* Bi2NiZrO6 (P21/c): r2SCAN+U C11 240 GPa, C12 114 GPa, C13 116 GPa, C22 231 GPa, C23 120 GPa, C33 233 GPa
* C<sub>3</sub>H<sub>5</sub>BrN<sub>2</sub>O (P2<sub>1</sub>/c): r²SCAN r²SCAN bandgap excluding SOC 4.24 eV